- Ag3BiO4 (#218): r2SCAN meta-GGA Vzz at the Ag nucleus 13.3 ×10²¹ V/m², electric field gradient asymmetry η at the silver nucleus 0.00, Vzz at the Bi nucleus 0.00 ×10²¹ V/m², Vzz at the O nucleus -3.95 ×10²¹ V/m², electric field gradient asymmetry η at the oxygen nucleus 0.00, O NQCC (absolute value) 2.45 MHz
- CaYGa2Al2 (P-3m1): r2SCAN meta-GGA Vzz at the Ca nucleus -0.17 ×10²¹ V/m², electric field gradient asymmetry η at the calcium nucleus 0.00, Ca NQCC (absolute value) 0.171 MHz, highest-frequency Ca NQR line 0.037 MHz, Vzz at the Y nucleus 1.63 ×10²¹ V/m², electric field gradient asymmetry η at the yttrium nucleus 0.00
- SrRh2SiAs (#107): r2SCAN meta-GGA Vzz at the Si nucleus 3.90 ×10²¹ V/m², electric field gradient asymmetry η at the silicon nucleus 0.00, Vzz at the As nucleus 5.87 ×10²¹ V/m², electric field gradient asymmetry η at the arsenic nucleus 0.00, As NQCC (absolute value) 44.1 MHz, highest-frequency As NQR line 22.1 MHz
- SrPa2Se6 (P-31m): r²SCAN+rVV10 Vzz at the Se nucleus 1.60 ×10²¹ V/m², electric field gradient asymmetry η at the selenium nucleus 0.83
- LiCa2Rh2 (#71): r2SCAN meta-GGA Vzz at the Li nucleus -0.29 ×10²¹ V/m², electric field gradient asymmetry η at the lithium nucleus 0.45, Li NQCC (absolute value) 0.276 MHz, highest-frequency Li NQR line 0.143 MHz, Vzz at the Ca nucleus 2.82 ×10²¹ V/m², electric field gradient asymmetry η at the calcium nucleus 0.84
- CaAu2SnGe (P4/nmm): r2SCAN meta-GGA Vzz at the Ge nucleus -1.21 ×10²¹ V/m², electric field gradient asymmetry η at the germanium nucleus 0.00, Ge NQCC (absolute value) 5.76 MHz, highest-frequency Ge NQR line 0.960 MHz
- Sc6SnAs2Se3 (#12): r2SCAN meta-GGA Vzz at the Sn nucleus 3.79 ×10²¹ V/m², electric field gradient asymmetry η at the tin nucleus 0.49, Vzz at the As nucleus 0.56 ×10²¹ V/m², electric field gradient asymmetry η at the arsenic nucleus 0.69, As NQCC (absolute value) 4.24 MHz, highest-frequency As NQR line 2.28 MHz
- C23H14Br2O (P-1): r²SCAN+rVV10 Vzz at the O nucleus -17.8 ×10²¹ V/m², electric field gradient asymmetry η at the oxygen nucleus 0.27, O NQCC (absolute value) 11.0 MHz, highest-frequency O NQR line 3.26 MHz
- Li2HgGeF8 (C2/m): r2SCAN meta-GGA Vzz at the Li nucleus 0.076 ×10²¹ V/m², Li NQCC (absolute value) 0.073 MHz, highest-frequency Li NQR line 0.038 MHz, Vzz at the Ge nucleus -4.81 ×10²¹ V/m², electric field gradient asymmetry η at the germanium nucleus 0.05
- ScTi3Ir4 (#123): r2SCAN meta-GGA Vzz at the Sc nucleus -0.83 ×10²¹ V/m², electric field gradient asymmetry η at the scandium nucleus 0.00, Sc NQCC (absolute value) 4.44 MHz, highest-frequency Sc NQR line 0.951 MHz
- YMnZn11 (#12): r2SCAN meta-GGA Vzz at the Y nucleus -3.70 ×10²¹ V/m², electric field gradient asymmetry η at the yttrium nucleus 0.70, Vzz at the Mn nucleus 1.25 ×10²¹ V/m², electric field gradient asymmetry η at the manganese nucleus 0.98, Mn NQCC (absolute value) 9.94 MHz, highest-frequency Mn NQR line 2.64 MHz
- C16H11F3O (#2): r²SCAN+rVV10 Vzz at the O nucleus -16.7 ×10²¹ V/m², electric field gradient asymmetry η at the oxygen nucleus 0.08, O NQCC (absolute value) 10.3 MHz, highest-frequency O NQR line 3.10 MHz
- Sc5Rh4Zn (#123): r2SCAN meta-GGA Vzz at the Zn nucleus 2.23 ×10²¹ V/m², electric field gradient asymmetry η at the zinc nucleus 0.00, Zn NQCC (absolute value) 6.57 MHz, highest-frequency Zn NQR line 1.97 MHz
- RbAgNbBr6 (P-31c): r²SCAN+rVV10 Vzz at the Nb nucleus -15.3 ×10²¹ V/m², electric field gradient asymmetry η at the niobium nucleus 0.00, Nb NQCC (absolute value) 119 MHz, highest-frequency Nb NQR line 19.8 MHz, Vzz at the Br nucleus 17.5 ×10²¹ V/m², electric field gradient asymmetry η at the bromine nucleus 0.39
- CaZrFe4Si4 (#123): r2SCAN meta-GGA Vzz at the Ca nucleus -0.54 ×10²¹ V/m², electric field gradient asymmetry η at the calcium nucleus 0.00, Ca NQCC (absolute value) 0.534 MHz, highest-frequency Ca NQR line 0.114 MHz, Vzz at the Zr nucleus -2.02 ×10²¹ V/m², electric field gradient asymmetry η at the zirconium nucleus 0.00
- TlMoH2Br8 (P-1): r²SCAN+U+rVV10 Vzz at the Tl nucleus -13.4 ×10²¹ V/m², electric field gradient asymmetry η at the thallium nucleus 0.68, Vzz at the Mo nucleus 10.4 ×10²¹ V/m², electric field gradient asymmetry η at the molybdenum nucleus 0.27, Mo NQCC (absolute value) 5.51 MHz, highest-frequency Mo NQR line 1.63 MHz
- Mo2NiPd6 (Fmmm): r2SCAN meta-GGA Vzz at the Mo nucleus -2.29 ×10²¹ V/m², electric field gradient asymmetry η at the molybdenum nucleus 0.74, Mo NQCC (absolute value) 1.22 MHz, highest-frequency Mo NQR line 0.337 MHz, Vzz at the Ni nucleus 2.98 ×10²¹ V/m², electric field gradient asymmetry η at the nickel nucleus 0.06
- LaAu4Al8Si (P4mm): r2SCAN meta-GGA Vzz at the La nucleus 10.1 ×10²¹ V/m², electric field gradient asymmetry η at the lanthanum nucleus 0.00, La NQCC (absolute value) 50.4 MHz, highest-frequency La NQR line 10.8 MHz, Vzz at the Si nucleus -1.16 ×10²¹ V/m², electric field gradient asymmetry η at the silicon nucleus 0.00
- Dy2GeO5 (#15): r2SCAN meta-GGA Vzz at the Ge nucleus 4.22 ×10²¹ V/m², electric field gradient asymmetry η at the germanium nucleus 0.97, Ge NQCC (absolute value) 20.0 MHz, highest-frequency Ge NQR line 3.07 MHz
- NaSnAsSe3 (P21/m): r²SCAN+rVV10 Vzz at the Na nucleus -0.26 ×10²¹ V/m², electric field gradient asymmetry η at the sodium nucleus 0.64, Na NQCC (absolute value) 0.664 MHz, highest-frequency Na NQR line 0.354 MHz, Vzz at the Sn nucleus -6.65 ×10²¹ V/m², electric field gradient asymmetry η at the tin nucleus 0.71
- KMnInF6 (#163): r²SCAN+U Vzz at the K nucleus -0.44 ×10²¹ V/m², electric field gradient asymmetry η at the potassium nucleus 0.00, K NQCC (absolute value) 0.635 MHz, highest-frequency K NQR line 0.318 MHz, Vzz at the Mn nucleus 1.86 ×10²¹ V/m², electric field gradient asymmetry η at the manganese nucleus 0.00
- Sr4MgSi2N6 (Fddd): r2SCAN meta-GGA Vzz at the Mg nucleus 5.19 ×10²¹ V/m², electric field gradient asymmetry η at the magnesium nucleus 0.14, Mg NQCC (absolute value) 25.0 MHz, highest-frequency Mg NQR line 7.46 MHz, Vzz at the Si nucleus 2.99 ×10²¹ V/m², electric field gradient asymmetry η at the silicon nucleus 0.50
- TiTa2AlC2 (#194): r2SCAN meta-GGA Vzz at the Ti nucleus 0.29 ×10²¹ V/m², electric field gradient asymmetry η at the titanium nucleus 0.00, Ti NQCC (absolute value) 1.76 MHz, highest-frequency Ti NQR line 0.377 MHz, Vzz at the Ta nucleus 14.3 ×10²¹ V/m², electric field gradient asymmetry η at the tantalum nucleus 0.00
- TlWSbO6 (#46): r2SCAN meta-GGA Vzz at the Tl nucleus 5.29 ×10²¹ V/m², electric field gradient asymmetry η at the thallium nucleus 0.12, Vzz at the W nucleus 27.8 ×10²¹ V/m², electric field gradient asymmetry η at the tungsten nucleus 0.25, Vzz at the Sb nucleus -4.41 ×10²¹ V/m², electric field gradient asymmetry η at the antimony nucleus 0.42